Computed values

We ran DFT-HSE06 on CoFeRhS4 (P4122) and found that its computed band gap is 1.09 eV.

When orthorhombic MnO4U (Imma) is calculated with r²SCAN+U, the isochoric specific heat at 298 K is 0.341 J/(g K).

We ran r²SCAN+U on Cu2GaO4 (Imma) and found that its largest atomic moment is 0.98 μB, its magnetisation is 0.00 T and its lead of parallel spins over the best other order is -1 meV per magnetic atom.

When monoclinic Co2Na3O6Sb(010) (C2/m) (film 13.6 angstroms in thickness) is calculated with DFT-HSE06 (remark: doubtful: it includes the strain energy of another functional's geometry), the surface energy is 0.57 J/m2.

When beta-HgS (shear strain of +2.4% between the [110] and [001] directions) is calculated with DFT-PBEsol, the lowest optical phonon at the zone centre (negative if imaginary) is 169.9 cm⁻¹, the mean lattice thermal conductivity at 300 K is 1.635 W/(m K) and the mean lattice thermal conductivity at 300 K with a single isotope of each element is 1.639 W/(m K).

When HfSSe on PdS2 is calculated with HSE06 with r²SCAN's spin-orbit shift, the computed lower sheet's gap is 2.21 eV and the computed upper sheet's gap is 1.41 eV.

When tetragonal Ba2F2Po (I4/mmm) is calculated with r²SCAN+rVV10, the electron density of states mass is 0.64 m_e, the effective density of conduction states at 300 K is 1.3e+19 per cm³, the distance to the next conduction band is 0.46 eV, the hole mass is 0.74 m_e, the hole density of states mass is 10 m_e and the effective density of valence states at 300 K is 8.2e+20 per cm³.

We ran r²SCAN+rVV10 with HSE06 band edges on a film of Zn(0001) on Ga2O3(100) (β-gallia type) and found that its electron barrier is 0.38 eV.

We ran DFT-r2SCAN on tetragonal ordered Sr0.5Ca2.5Zn2 (P4/mmm) and found that its states at the Fermi level is 0.75 per eV per atom.

We ran DFT-r2SCAN on tetragonal Ba4Mg (I4/mmm) and found that its field gradient's asymmetry (Mg) is 0.00.

When trigonal SnZn2Zr2 (P-31m) is calculated with DFT-r2SCAN, the volume is 19.0 Å³/atom.

When monoclinic Mg3Sc2Te6 (Cm) is calculated with r²SCAN+rVV10, the net moment is 0.00 μB/atom.

We ran DFT-HSE06 on Si on Ga's site next to Zn on Ga's site in wurtzite GaN (P63mc) and found that its binding energy (positive if they attract) (Si_Ga(+1) + Zn_Ga(-1) → Si_Ga–Zn_Ga(0)) is 0.56 eV.

When Ir on Ga's site in amorphous InGaZnO4 (mean over sites) is calculated with DFT-r2SCAN (remark: the same calculation in HSE06 failed its lab check; a learned potential made the glass), the transition level above valence band (+2/+1) is 0.58 eV, the transition level above valence band (+1/0) is 1.36 eV, the transition level above valence band (0/-1) is 2.36 eV, the transition level above valence band (-1/-2) is 2.36 eV and the transition level above valence band (0/-2) is 2.40 eV.

When hexagonal BaLa4O13Si3 (P6_3) (temperature: 300) is calculated with DFT-r2SCAN, the lattice thermal conductivity in its best direction at 300 K by the Boltzmann equation in r2SCAN is 1.34 W/(m K), the mean lattice thermal conductivity with one isotope of each element at 300 K by the Boltzmann equation in r2SCAN is 1.34 W/(m K), the share of the heat-carrying phonons' scattering that is by four-phonon collisions at 300 K by the Boltzmann equation in r2SCAN is 23.3 %, the free path beyond which half of the heat is carried at 300 K by the Boltzmann equation in r2SCAN is 13.7 nm, the lattice thermal conductivity along a at 300 K by the Boltzmann equation in r2SCAN is 1.34 W/(m K) and the lattice thermal conductivity along b at 300 K by the Boltzmann equation in r2SCAN is 1.34 W/(m K).

We ran DFT-r2SCAN on orthorhombic CaIn6Pd6 (Immm) and found that its density of states within about 0.4 eV of the Fermi level is 0.484 states/eV per atom.